DFT results

Y2MoO3(SeO3)3 in P-1, #2, carbon dopant on an oxygen site, Wyckoff position 2i (0.08, 0.6, 0.38), at the chemical potential limit that most favours the defect; r2SCAN with HSE06 band edges (remark: further charges may be stable); formation energy with the Fermi level at midgap 6.02 eV
Y3Pt2Si3 in Cmcm, #63; r2SCAN; ⟨V_Bader⟩(Y) 15.1 Å³; ⟨V_Bader⟩(Pt) 25.6 Å³; ⟨V_Bader⟩(Si) 20.0 Å³
C7H9LiO9S in P-1, #2; HSE06; calculated VBM–CBM gap 4.01 eV
Ba3SnP4 in Pnma; r2SCAN+rVV10; P–P nearest-neighbor distance 2.23 Å; first-neighbor distance r(Sn–P) 2.46 Å; first-neighbor distance r(Ba–P) 3.13 Å
Cu2HgGeSe3S in Cm, #8; r2SCAN; bulk modulus K 66 GPa
tungsten-magnesium amorphous alloy (71 at.% W and 29 at.% Mg); r2SCAN (remark: a learned potential made the glass; the alloy has partly unmixed; some cells are partly ordered); resistivity ρ at 300 K (Kubo-Greenwood) 167 μΩ cm
BaTl2Se2O8 in R-3m; SevenNet-0 (machine-learned potential) (remark: without LO-TO splitting); top zone-centre optical mode 803 cm^-1
KCaAcBr6 in P-31c, #163; r2SCAN+rVV10; first-neighbor distance r(Ca–Br) 2.89 Å; first-neighbor distance r(Ac–Br) 3.04 Å; first-neighbor distance r(K–Br) 3.25 Å
Y8P3S4 in C2/m; r2SCAN; calculated VBM–CBM gap 0.00 eV
zinc blende SiGe, defect pair of a tin dopant on a germanium site and a vacant germanium site, ordered alloy; r2SCAN (remark: Sn_Ge–v_Ge(-1) can rearrange into a lower defect; Sn_Ge–v_Ge(-2) can rearrange into a lower defect); (2−/−) level relative to the valence band maximum 0.76 eV
ScHfPtCu in F-43m, #216; r2SCAN; wavelength of the dip in reflectivity 410 nm; reflectance R(λ_dip) 26 %
cubic gallium antimonide, under biaxial strain of +2.4% in the (111) plane; r2SCAN; E_strain 12.03 meV per atom; half-trace of the in-plane stress tensor (compression negative) 2.639 GPa